First-principles data

| crystal | symmetry | system | theory | calculated bandgap energy [eV] |
|---|---|---|---|---|
| Sc3AlN4 | I4/mmm | -0.5% biaxial strain in the (001) plane | GLLB-SC | 1.80 |
| BaAgSb | P-6m2 | - | HSE06 | 0.52 |
| BaCa5O6 | C2/m | - | HSE06 | 4.82 |
| MgInVO4 | P4_122 | - | HSE06 | 2.41 |